First-principles data

hexagonal tungsten dinitride (P-6m2), +1.2% biaxial strain in the (10-10) plane by DFT-r2SCAN -> calculated VBM–CBM gap 1.11 eV
AcCl3 (P63/m), O on Cl's site by r2SCAN+rVV10 with HSE06 band edges -> ZPL of the conduction-band-to-defect transition (initial charge state 0) 4.67 eV, d_FC (electron capture, initial charge state 0) 1.71 eV, mean phonon energy E_ph for capture of an electron by the 0 charge state 20 meV, Huang–Rhys factor S (lower bound, electron capture, q = 0) 85.5, classical nonradiative multiphonon (NMP) barrier for electron capture in charge state 0 1.28 eV, luminescence band maximum for radiative capture of an electron by the defect with charge 0 2.96 eV
orthorhombic Cd2MgO4Zn (Imma) by DFT-PBEsol -> lowest ω_opt(Γ) (< 0 if imaginary) 99.65 1/cm
tetragonal P2S8Zn3 (P-4n2), V_S defect, site 8i at 0.03 0.24 0.37, in the growth that favours it most by r2SCAN with HSE06 band edges (remark: further charges may be stable) -> formation energy with the Fermi level at midgap 1.35 eV
KLiTeI6 (P312) by r2SCAN+rVV10 shifted to the HSE06 gap -> n(0) 2.46, optical permittivity ε_opt 6.04, real refractive index (589 nm) 2.93, long-wavelength refractive-index anisotropy 0.083, Δn at 589 nm 0.199, direct absorption onset at α = 1 μm⁻¹ 2.50 eV
triclinic C18H12Br2F4N2 (P-1) by r2SCAN+rVV10 -> effective mass of electrons 3.10 m_e
orthorhombic gadolinium orthogallate (Pnma) by DFT-r2SCAN -> energy separation to the next valence band of the same spin 0.00 eV
P212121 Ag2GeO3(001) on P213 RuSi(110) by r2SCAN+rVV10 -> ideal work of separation 2.83 J m⁻², minimum distance across the interface d_min 1.68 Å
HfLa2MgO6, slab model of the (11-20) surface, about 11 Å thick, with Se for the outermost O by DFT-PBEsol -> VBM depth below vacuum 6.83 eV
orthorhombic AlNi4 (Imma) by DFT-r2SCAN -> density of states at the Fermi level 0.62 per eV per atom
monoclinic Ba2Ge4O13Y2 (C2/c) by DFT-HSE06 -> calculated VBM–CBM gap 5.50 eV
Ba2Se (P-3m1) by r2SCAN+rVV10 -> worst-axis ρ_0λ 109 ×10⁻¹⁶ Ω m², spin polarization of the current 48 %
orthorhombic Cu5Sn2 (Cmcm) by r2SCAN, for the best-conducting or the mean polarisation -> energy of the lowest-lying plasmon mode for the most conducting or the mean polarization 14.51 eV
tetragonal Cl5CsGe2 (I4/mcm) by r2SCAN+rVV10 -> conduction-band density-of-states effective mass 1.2 m_e, N_c at 300 K 3.4e+19 per cm³, energy distance from the lowest conduction band to the next 0.47 eV, hole mass 4.6 m_e, effective hole mass for density of states calculations 8.6 m_e, N_v at 300 K 6.3e+20 per cm³
CsSe2 (C2/c) by r2SCAN+rVV10 -> plasma frequency 1.36 eV, root mean square (RMS) electron velocity on the Fermi surface 5.88 ×10⁵ m/s, figure of merit ρ_0λ 167 ×10⁻¹⁶ Ω m², smallest intraband plasma frequency 0.41 eV, Drude plasma energy (maximum over directions) 2.22 eV, best-axis ρλ 66.4 ×10⁻¹⁶ Ω m²
orthorhombic Cu3S2Te2V (Cmm2), (110) face, against: TiO2 by HSE06, as a correction to r2SCAN+rVV10 -> surface ionisation potential at the HSE06 level 4.53 eV, depth of the HSE06 conduction band minimum below the vacuum level 3.29 eV
monoclinic hafnia, F_i–Y_Hf by DFT-HSE06 (remark: Y_Hf–F_i(0) can rearrange into a lower defect; the host may rearrange around Y_Hf–F_i(0); Y_Hf–F_i can rearrange into a lower defect) -> spin magnetic moment in the 0 charge state 0 μ_B
ZrFe3 (P63/mmc) by DFT-r2SCAN -> first-neighbor distance r(Fe–Fe) 2.46 Å, nearest-neighbour Zr–Fe distance 2.86 Å
orthorhombic Ga5Ir6Zn (Immm) by DFT-r2SCAN -> plasma frequency 5.03 eV, root mean square (RMS) electron velocity on the Fermi surface 9.82 ×10⁵ m/s, figure of merit ρ_0λ 21.4 ×10⁻¹⁶ Ω m², smallest intraband plasma frequency 4.97 eV, Drude plasma energy (maximum over directions) 5.10 eV, best-axis ρλ 21.1 ×10⁻¹⁶ Ω m²
monoclinic CsNaO6V2 (C2/c) by DFT-HSE06 -> calculated VBM–CBM gap 4.52 eV
tetragonal Al5CoCu2Ni2 (P4mm), (110) face, 8.2 Å film by optPBE-vdW (remark: doubtful: it includes the strain energy of another functional's geometry) -> surface energy γ 1.36 J m⁻²
orthorhombic CaO6PdPt2 (Cmmm), at 600 K by DFT-r2SCAN -> frequency at which the normalised accumulated lattice thermal conductivity for 100 nm crystallites reaches 50% 108 1/cm, frequency at which the normalised accumulated lattice thermal conductivity for 100 nm crystallites reaches 90% 252 1/cm
hexagonal BaC8 (P6/mmm) by DFT-r2SCAN -> energy width ΔE of the hyperbolic window 0.38 eV, absorptive part ε_2 of the interband dielectric function averaged from 800 to 2500 nm 12
Y2InSn (P4/mmm) by DFT-r2SCAN -> absorption cross section per particle volume (C_abs/V) for a small sphere immersed in water, 400 to 700 nm 14 μm²/μm³, absorption cross section per particle volume (C_abs/V) for a small sphere immersed in water, 700 to 1350 nm 7.2 μm²/μm³
HgZnSSe (Cm) by DFT-PBEsol -> cell volume per atom 23.8 Å³/atom
MgVF6 (C2/m) by r2SCAN+U -> site-projected magnetic moment of V 0.79 μ_B
rhombohedral Au4CaScZn2 (R-3m) by DFT-r2SCAN -> average volume of calcium atoms by Bader partitioning 13.1 Å³, average volume of scandium atoms by Bader partitioning 10.3 Å³, average volume of gold atoms by Bader partitioning 25.1 Å³, average volume of zinc atoms by Bader partitioning 14.2 Å³
rhombohedral F6RbRe (R-3m) by r2SCAN shifted to the HSE06 gap -> calculated absorption onset relative to the band gap 0.14 eV, direct absorption onset at α = 10 μm⁻¹ 6.28 eV, direct optical absorption coefficient α at λ = 589 nm 2.7 per μm, theoretical maximum power conversion efficiency of a 0.5 μm thick solar cell from direct absorption 6.1 %
cubic CGa2Nb4 (Fd-3m) by DFT-r2SCAN -> reflectivity at 450 nm 51 %, reflectivity at 550 nm 51 %, reflectivity at 633 nm 57 %, reflectivity at 650 nm 57 %
hexagonal Bi2MgN (P63/mmc) by DFT-HSE06 -> calculated VBM–CBM gap 0.00 eV
Ti2PdGe2 (P4/mbm) by DFT-PBEsol -> bulk modulus 153 GPa
tetragonal Ga2O6Sr3 (I4/mmm) by DFT-HSE06 -> optical permittivity ε_opt 3.57, optical refractive index 1.89, Δn 0.062, R (below E_g) 0.095, optical polarizability 16.5 Å³ per formula unit